Calculations on La2Pd5Au5 [Pmmm, No. 47] with DFT-r2SCAN yield an unscreened plasma energy of the conduction electrons of 4.14 eV, a lowest bare plasma energy over all polarisations of 3.90 eV, an energy of the lowest plasmon mode of 23.54 eV, a Q_LSP (−ε′/ε″) at 633 nm of 0.22, a fraction of incident sunlight absorbed by an opaque specimen of 39 % and a visible transmittance T_vis at a film thickness of 10 nm of 23 %.

Calculations on Ta4Mo3Cr [P4/mmm, No. 123] with DFT-r2SCAN yield an unscreened plasma energy of the conduction electrons of 6.71 eV, a lowest bare plasma energy over all polarisations of 5.72 eV, an energy of the lowest plasmon mode of 14.97 eV, a Q_LSP (−ε′/ε″) at 633 nm of 0.03, a fraction of incident sunlight absorbed by an opaque specimen of 35 % and a visible transmittance T_vis at a film thickness of 10 nm of 24 %.

Calculations on L12 HfPt3 [Pm-3m] with DFT-r2SCAN yield an unscreened plasma energy of the conduction electrons of 2.32 eV, an energy of the lowest plasmon mode of 13.57 eV, an onset of interband transitions of 0.86 eV, a fraction of incident sunlight absorbed by an opaque specimen of 45 %, a visible transmittance T_vis at a film thickness of 10 nm of 15 % and a mean ε2 over 800–2500 nm (interband only, no Drude term) of 8.0.

With DFT-r2SCAN, we obtain for La2Pd3Si [Fmmm] an unscreened plasma energy of the conduction electrons of 2.68 eV, a lowest bare plasma energy over all polarisations of 1.94 eV, an energy of the lowest plasmon mode of 11.21 eV, a Q_LSP (−ε′/ε″) at 633 nm of 0.34, a fraction of incident sunlight absorbed by an opaque specimen of 43 % and a visible transmittance T_vis at a film thickness of 10 nm of 37 %.

Calculations on YSnSe [I4/mmm, No. 139] with r2SCAN+rVV10 yield an unscreened plasma energy of the conduction electrons of 5.11 eV, a lowest bare plasma energy over all polarisations of 1.43 eV, an energy of the lowest plasmon mode of 16.05 eV, a fraction of incident sunlight absorbed by an opaque specimen of 49 % and a hyperbolic window width of 0.83 eV.

With DFT-r2SCAN, we obtain for Mg2Co3P [R-3m] an unscreened plasma energy of the conduction electrons of 3.39 eV, a lowest bare plasma energy over all polarisations of 2.54 eV, an energy of the lowest plasmon mode of 18.80 eV, a Q_LSP (−ε′/ε″) at 633 nm of 0.37, a fraction of incident sunlight absorbed by an opaque specimen of 40 % and a visible transmittance T_vis at a film thickness of 10 nm of 24 %.

With DFT-r2SCAN, we obtain for LaRhPtIn [P-3m1, No. 164] an unscreened plasma energy of the conduction electrons of 3.95 eV, a lowest bare plasma energy over all polarisations of 3.16 eV, an energy of the lowest plasmon mode of 11.34 eV, a Q_LSP (−ε′/ε″) at 633 nm of 0.09, a fraction of incident sunlight absorbed by an opaque specimen of 40 % and a visible transmittance T_vis at a film thickness of 10 nm of 28 %.

With DFT-r2SCAN, we obtain for CoAl2 [I4/mmm, No. 139] an unscreened plasma energy of the conduction electrons of 4.24 eV, a lowest bare plasma energy over all polarisations of 3.36 eV, an energy of the lowest plasmon mode of 18.61 eV, a fraction of incident sunlight absorbed by an opaque specimen of 49 %, a visible transmittance T_vis at a film thickness of 10 nm of 18 % and a hyperbolic window width of 0.00 eV.

Calculations on SrNiCuSi [P-3m1] with DFT-r2SCAN yield an unscreened plasma energy of the conduction electrons of 4.81 eV, a lowest bare plasma energy over all polarisations of 1.43 eV, an energy of the lowest plasmon mode of 12.41 eV, a Q_LSP (−ε′/ε″) at 633 nm of 0.29, a fraction of incident sunlight absorbed by an opaque specimen of 42 % and a visible transmittance T_vis at a film thickness of 10 nm of 40 %.

With DFT-r2SCAN, we obtain for Mn2CoZnN [P4/mmm, No. 123] an unscreened plasma energy of the conduction electrons of 3.57 eV, a lowest bare plasma energy over all polarisations of 3.21 eV, an energy of the lowest plasmon mode of 14.44 eV, a fraction of incident sunlight absorbed by an opaque specimen of 50 %, a visible transmittance T_vis at a film thickness of 10 nm of 32 % and a hyperbolic window width of 0.00 eV.

With DFT-r2SCAN, we obtain for TaPt3 [Pmmn, No. 59] an unscreened plasma energy of the conduction electrons of 3.79 eV, a lowest bare plasma energy over all polarisations of 2.75 eV, an energy of the lowest plasmon mode of 13.78 eV, a fraction of incident sunlight absorbed by an opaque specimen of 46 %, a visible transmittance T_vis at a film thickness of 10 nm of 17 % and a hyperbolic window width of 0.00 eV.

With DFT-r2SCAN, we obtain for Sc3MgPt2 [P4/mmm] an unscreened plasma energy of the conduction electrons of 4.82 eV, a lowest bare plasma energy over all polarisations of 3.18 eV, an energy of the lowest plasmon mode of 12.24 eV, a Q_LSP (−ε′/ε″) at 633 nm of 0.37, a fraction of incident sunlight absorbed by an opaque specimen of 40 % and a visible transmittance T_vis at a film thickness of 10 nm of 40 %.

Calculations on Sr2NiAgAs2 [P-6m2, No. 187] with DFT-r2SCAN yield an unscreened plasma energy of the conduction electrons of 3.16 eV, a lowest bare plasma energy over all polarisations of 0.42 eV, an energy of the lowest plasmon mode of 12.93 eV, a fraction of incident sunlight absorbed by an opaque specimen of 61 %, a visible transmittance T_vis at a film thickness of 10 nm of 46 % and a hyperbolic window width of 0.49 eV.

With DFT-r2SCAN, we obtain for CaLaRh2 [P4/mmm, No. 123] an unscreened plasma energy of the conduction electrons of 4.99 eV, a lowest bare plasma energy over all polarisations of 3.74 eV, an energy of the lowest plasmon mode of 10.71 eV, a Q_LSP (−ε′/ε″) at 633 nm of 0.22, a fraction of incident sunlight absorbed by an opaque specimen of 42 % and a visible transmittance T_vis at a film thickness of 10 nm of 32 %.

Calculations on MgRh2Sb [P4/mmm, No. 123] with DFT-r2SCAN yield an unscreened plasma energy of the conduction electrons of 5.88 eV, a lowest bare plasma energy over all polarisations of 4.74 eV, an energy of the lowest plasmon mode of 17.80 eV, a fraction of incident sunlight absorbed by an opaque specimen of 42 %, a visible transmittance T_vis at a film thickness of 10 nm of 27 % and a hyperbolic window width of 0.00 eV.

Calculations on Ca2Cu2In [C2/c, No. 15] with DFT-r2SCAN yield an unscreened plasma energy of the conduction electrons of 3.82 eV, a lowest bare plasma energy over all polarisations of 3.33 eV, an energy of the lowest plasmon mode of 11.20 eV, a Q_LSP (−ε′/ε″) at 633 nm of 0.94, a fraction of incident sunlight absorbed by an opaque specimen of 31 % and a visible transmittance T_vis at a film thickness of 10 nm of 37 %.